r2SCAN+rVV10 with HSE06 band edges run on MoSeS on BiOBr finished: electron barrier from the bottom layer into the top layer = 0.484 eV